Calculated properties

crystal  space group  case  theory  remark  result  measured
lutetium(III) iodide  P63/m  +1.8% shear strain between [0001] and [11-20]  rev-vdW-DF2  -  calculated Eg (direct) 2.205 eV  unstrained LuI3 (R-3): band gap 4.2 eV
Nb3Ir/O-terminated diamond (111) Schottky contact  -  -  r2SCAN with HSE06 band edges  this method failed its lab check  Schottky barrier height for electrons 3.44 eV; Schottky barrier height for holes 1.85 eV  -
Ba2ZnWO6  Fm-3m  -  r2SCANh  -  calculated Eg (direct) 4.342 eV  -
BaCe2MnS5  I4/mcm  -  DFT-r2SCAN  -  Mn–S nearest-neighbor distance 2.33 angstrom; Ce–S nearest-neighbor distance 2.79 angstrom; Ba–S nearest-neighbor distance 3.41 angstrom  -
TiSbO2  C2221  -  r2SCAN+U+rVV10  -  magnetic moment per atom 0.00 Bohr magnetons per atom  -
Co4Rh5  I4/mmm  -  DFT-r2SCAN  -  reflectivity for light of wavelength 450 nm 68 %; reflectivity for light of wavelength 550 nm 71 %; reflectivity for light of wavelength 633 nm 74 %; reflectivity for light of wavelength 650 nm 74 %  -
CuMg2InS4  I-42m  interstitial H  DFT-HSE06  -  (+/-) defect level above the top of the valence band 1.68 eV; (+/-) defect level below the bottom of the conduction band 0.73 eV  -
alpha-VTeO4  -  -  r2SCAN+U+rVV10  -  E_hull 15 meV/atom; theoretical density 5.19 g cm⁻³; E_form (SOC) -1.813 eV/atom  -
Pb2Sn2SeTe3  R3m  -  PBEsol0  -  calculated Eg 1.01 eV  -
Mg3Rh3CuZn2  P-62m  -  DFT-r2SCAN  -  average Bader volume per Mg atom 5.3 Å3; average Bader volume per Rh atom 22.5 Å3; average Bader volume per Cu atom 17.8 Å3; average Bader volume per Zn atom 14.2 Å3  -
half-Heusler titanium nickel tin  -  -  DFT-r2SCAN  signs depend on the cell's orientation  piezoelectric modulus e14 -0.76 C m⁻²  -
NaLi2TaSSe3  Cm  -  DFT-r2SCAN  -  theoretical density 2.959 g cm⁻³; avg. NN distance rNN 2.443 angstrom; cell length a 8.960 angstrom; b 8.687 angstrom; c-axis length 7.025 angstrom; β (conventional cell) 92.28 deg  -
cuprite (copper(I) oxide)  -  +1.5% shear strain between [110] and [001]  DFT-r2SCAN  -  lowest optical-branch frequency at the BZ center (negative for an imaginary mode) 71.31 cm-1  -
Nb2WZn  P4/mmm  -  DFT-r2SCAN  -  main component Vzz of the EFG tensor at Nb 0.74 ×10²¹ V/m²; EFG asymmetry parameter η at the Nb site 0.00; size of the Nb NMR quadrupolar coupling CQ 5.75 MHz; Nb NQR frequency ν_NQR (highest line) 0.959 MHz; main component Vzz of the EFG tensor at W 4.78 ×10²¹ V/m²; EFG asymmetry parameter η at the W site 0.00  -
RbBiSTe  R3m  -  DFT (LDA)  -  c33 61.17 GPa; c44 26.67 GPa; Poisson's ratio (Hill) 0.275; longitudinal sound velocity vl (polycrystalline) 3.364 km s⁻¹; polycrystalline shear wave velocity 1.873 km s⁻¹; θD from elastic constants 196.1 K  -
scandium arsenate  I41md  (110) surface plane  DFT-r2SCAN  -  valence band maximum below the vacuum level 7.26 eV  -
nickel fluoride (101) [P42/mnm]/lead metaantimonate (11-20) [P-31m] heterointerface  -  -  r2SCAN+rVV10 with HSE06 band edges  -  VBM of the film relative to the substrate -0.918 eV; CBM of the film relative to the substrate 1.86 eV  -
Y8Sn3GeTe4  R-3m  -  r2SCAN+rVV10  -  Im ε_inter at ħω = 0.5 eV 14; Im ε_inter at ħω = 0.75 eV 12; Im ε_inter at ħω = 1 eV 14; Im ε_inter at ħω = 1.25 eV 15; Im ε_inter at ħω = 1.5 eV 13; Im ε_inter at ħω = 2 eV 11  -
BaNiF5  Immm  -  r2SCAN+U  -  Ni–F nearest-neighbor distance 1.79 angstrom; Ba–F nearest-neighbor distance 2.78 angstrom  -
Ba2Ag5AmS6  C2/m  -  DFT-r2SCAN  -  density of states at the Fermi level 0.15 per eV per atom  -
WMn2Ni9  P4/mmm  -  DFT-r2SCAN  -  average Bader volume per W atom 13.3 Å3; average Bader volume per Mn atom 10.2 Å3; average Bader volume per Ni atom 11.4 Å3  -
silver(I) chromate  Fd-3m  electrons as charge carriers  HSE06 + spin-orbit coupling  -  thermopower at 600 K for a doping level of 1e+18 cm⁻³ -815 μV K⁻¹; thermopower at 600 K for a doping level of 1e+19 cm⁻³ -617 μV K⁻¹; thermopower at 600 K for a doping level of 1e+20 cm⁻³ -419 μV K⁻¹; thermopower at 600 K for a doping level of 1e+21 cm⁻³ -225 μV K⁻¹  -
Mg5In6  C2/m  -  DFT-r2SCAN  -  partial DOS of In 5s states at EF per eV and In atom 0.11; partial DOS of In 5p states at EF per eV and In atom 0.46  -
SrCaZn2F8  I-4  at 300 K  DFT-r2SCAN  -  phonon thermal conductivity along the a axis 1.8 W m⁻¹ K⁻¹; lattice thermal conductivity κl in the b direction 1.8 W m⁻¹ K⁻¹; c-axis phonon thermal conductivity kph 1.4 W m⁻¹ K⁻¹  -
LaCoP  I41md  +0.8% biaxial strain in the (001) plane  DFT-r2SCAN  -  lowest optical-branch frequency at the BZ center (negative for an imaginary mode) 78.17 cm-1  -
TiNb4Ir5  P4/mmm  -  DFT-r2SCAN  -  bulk elastic modulus 269 GPa  -
InGeTe3  R-3  at 300 K  r2SCAN+rVV10  -  median group velocity of heat-carrying phonons along the direction of highest thermal conductivity 1.5 km s⁻¹; median lifetime of phonons carrying heat along the best-conducting direction 15 ps  -
KFeScS3  P21/m  -  DFT-r2SCAN  -  magnetic moment per atom 0.00 Bohr magnetons per atom  -
urea (CH4ON2)  -  -  r2SCAN+rVV10  -  conduction-band effective mass parallel to the ab plane 0.82 m₀; electron effective mass along [001] 0.70 m₀  -
hexagonal Al4SiC4  -  -  DFT-HSE06  -  electronic dielectric constant 6.93; n 2.63; linear birefringence 0.167; normal-incidence reflectivity from ε∞ 0.202; electronic polarizability 16.0 Å³ per formula unit  -
NdTh2Sb3Te  Cc  (10-1) surface plane  r2SCAN+rVV10  may be polar  γ_surf 1.03 J/m^2  -
Al2SbP  P-4m2  -  r2SCAN+rVV10 and r2SCAN  -  largest longitudinal piezoelectric stress constant 0.08 C m⁻²; piezoelectric coefficient d33 maximized over crystal orientation 0.7 pC/N; maximum shear piezoelectric coefficient d 1.4 pC/N; magnitude of the hydrostatic piezoelectric coefficient dh 0.0 pC/N; longitudinal g_max 7.8 mV m/N; maximum thickness-mode electromechanical coupling coefficient k_t² 0.0 %  -